First-principles data

CuLaCs2Cl6 (Fm-3m) | r²SCAN+rVV10 | highest-frequency Cl NQR line: 4.53 MHz